amorphous Sn52Ga31W17 oxide was studied in r2SCAN meta-GGA (remark: a learned potential made the glass), where its ε(0) equals 13.5.
Within r2SCAN meta-GGA, V2RhPt9 in P4/mmm, no. 123 is found to have a mean Bader atomic volume of vanadium of 9.1 Å³, a mean Bader atomic volume of rhodium of 13.7 Å³ and a mean Bader atomic volume of platinum of 16.2 Å³.
Within r2SCAN meta-GGA, ScZnPO in P4/nmm, no. 129 is found to have a ρ of 4.438 g/cc, a mean NN distance of 2.271 angstrom, a lattice parameter a of 3.741 angstrom, a c-axis lattice parameter of 8.412 angstrom and a ⟨d_NN⟩ (Sc site, 4-fold coordination) of 2.109 angstrom.
Within r2SCAN meta-GGA, CaIrGe2 in Immm, no. 71 is found to have an average volume per atom of 19.4 Å³ per atom.
Li6Cd2O2(O2)3 in R3m was studied in HSE06 hybrid DFT, where its theoretical band gap equals 0.00 eV.
Sr10CuRu4O20 in I4/m, no. 87 was studied in r2SCAN meta-GGA, where its Ru–O nearest-neighbor distance equals 1.87 angstrom, its Cu–O nearest-neighbor distance equals 2.02 angstrom and its Sr–O nearest-neighbor distance equals 2.43 angstrom.
Within r2SCAN meta-GGA, NbRh2Zn in Fmmm, no. 69 is found to have a lattice parameter a of 5.769 angstrom, a b of 5.771 angstrom, a c-axis lattice parameter of 6.996 angstrom, a ρ of 10.38 g/cc, a mean NN distance of 2.687 angstrom and a mean bond length at the Zn site for 12-fold coordination of 2.753 angstrom.
Within r2SCAN meta-GGA, Zn3MoO6 in R3, no. 146 is found to have an average volume per atom of 10.8 Å³ per atom.
FeSO4 in Pnma was studied in r2SCAN+U and HSE06, where its ν of the strongest IR band equals 1100 cm^-1, its integrated molar absorption coefficient of the strongest IR band equals 1041 km/mol, its combined IR intensity of all vibrational modes equals 4175 km/mol and its highest LO frequency of the IR-active modes equals 1239 cm^-1.
The (1 0 -1) surface plane of Ba6Si2O in P21/c, no. 14 (terminated by Ba over Ba and Ba, from the bulk band edges) was studied in r2SCAN meta-GGA, where its surface electron affinity equals 1.89 eV.
Within strained cells' levels (r2SCAN, without spin-orbit coupling), alpha-gallium oxide is found to have a hole deformation potential of 1.2 eV.
MgMnB4 in Cmmm, no. 65 was studied in r2SCAN meta-GGA (remark: metallic, and in good metals electrons carry most of the heat), where its ratio of bulk to shear moduli (K/G) equals 1.15, its longitudinal speed of sound equals 10.4 km/s, its transverse acoustic velocity equals 6.58 km/s, its average acoustic velocity equals 7.23 km/s, its Debye temperature T_D equals 1047 K and its κ_L,min equals 3.1 W/(m·K).
MgAg6Zn5 in Immm, no. 71 was studied in r2SCAN meta-GGA, where its real part of the relative permittivity at 633 nm equals -11 and its imaginary dielectric function ε_2(633 nm) equals 4.0.
Within r2SCAN+rVV10, Cd2TeSe in R3m, no. 160 (absolute temperature 300 K) is found to have a 100 × F_cubic/F_harmonic at classical thermal displacements of 24, a percentage share of four-phonon interactions in the scattering of heat-conducting phonons of 35 and a percent of lattice heat conduction due to interband phonon tunneling of 2.
Y7MoSi8O28 in P1, no. 1 was studied in r2SCAN meta-GGA, where its ρ equals 4.15 g/cc, its E_hull (compound itself excluded from the hull) equals 34 meV atom⁻¹ and its cohesive energy per atom equals 6.79 eV/atom.
Within r2SCAN+rVV10, C12H14Cl2N2 in Pnnm, no. 58 is found to have a C 2p electron count per atom (filled states) of 2.8, a DOS-weighted average of E − E_VBM over occupied C 2p states of -5.19 eV, a H 1s electron count per atom (filled states) of 0.7, a DOS-weighted average of E − E_VBM over occupied H 1s states of -5.67 eV, a N 2p electron count per atom (filled states) of 2.7 and a DOS-weighted average of E − E_VBM over occupied N 2p states of -6.13 eV.
ZrNbAlC in P-3m1, no. 164 was studied in r2SCAN+D3(BJ)-ATM, where its average volume per atom equals 15.8 Å³ per atom.
Within HSE06 hybrid DFT, KIrO2 in P-3m1, no. 164 is found to have a theoretical band gap of 3.29 eV.
Within r2SCAN meta-GGA, a La contact to AlSb(001) is found to have a specific interface energy γ_i of -2.53 J m-2.
BaGeS3 in P21/c was studied in r2SCAN+rVV10, where its hole mass 2° off the ab-plane normal equals 0.90 m_e, its hole effective mass along b equals 2.8 m_e and its hole effective mass m_h* at 2° from [100] equals 4.4 m_e.
The (1 1 0) surface plane of La4Ir2Rh in C2/m, no. 12 (12.2 Å thick layer) was studied in v2-sregTM, where its workfunction equals 2.70 eV.
Na2SnSeTe in P21/m, no. 11 was studied in DFT (PBEsol), where its average volume per atom equals 31.9 Å³ per atom.
AgAlGeS4 in I-4, no. 82 was studied in SCAN0, where its theoretical band gap equals 4.13 eV.
A vacancy on the In sublattice (VIn) in InSiP3 in Pnma, no. 62 (defect formation energy minimized over growth conditions) was studied in r2SCAN with HSE06 band edges (remark: further charges may be stable), where its formation energy with the Fermi level at midgap equals 1.21 eV.
CaMn6P4 in P-6m2, no. 187 was studied in r2SCAN meta-GGA, where its reflectivity at 450 nm equals 42 %, its reflectivity at 550 nm equals 46 %, its reflectivity at 633 nm equals 47 % and its reflectivity at 650 nm equals 47 %.
Experiment gives PbAs2O6 (P-31m) a refractive index of 2.2 (average index). PbAs2O6 in P-31m, no. 162 was studied in HSE06 hybrid DFT, where its high-frequency dielectric constant equals 3.92, its index of refraction equals 1.98, its Δn equals 0.008, its normal-incidence reflectance below the band gap equals 0.108 and its electronic contribution to the polarizability equals 13.5 Å³ per formula unit.
the SnSe(010) [Cmcm]/Zn2SnO4(001) [Imma] [spinel (100)] interface was studied in r2SCAN+rVV10, where its W_sep equals 1.09 J m-2, its shortest interatomic distance across the interface equals 2.22 angstrom and its interfacial dipole shift equals 0.20 eV.
Within MACE-MPA-0 (machine-learned potential), MnNiSi4 in P4/mmm (remark: without LO-TO splitting) is found to have an ω_max(Γ) of 415 cm^-1.
The (1 0 0) surface plane of AuSnSb2 in Cmmm, no. 65 (11.8 Å thick layer) was studied in vdW-DF3-opt2 (remark: doubtful: it includes the strain energy of another functional's geometry), where its E_surf equals 0.40 J m-2.
The (1 1 0) surface plane of AuAlS2 in P2/c, no. 13 (15.7 Å thick layer) was studied in HSE06 hybrid DFT, where its theoretical band gap equals 1.77 eV.
BaAgHSe in P4/nmm was studied in r2SCAN meta-GGA, where its ρ equals 6.03 g/cc, its E_hull (compound itself excluded from the hull) equals 241 meV atom⁻¹ and its cohesive energy per atom equals 3.40 eV/atom.
MgAu2F8 in I-4, no. 82 was studied in r2SCAN meta-GGA, where its Au–F nearest-neighbor distance equals 1.90 angstrom and its Mg–F nearest-neighbor distance equals 1.94 angstrom.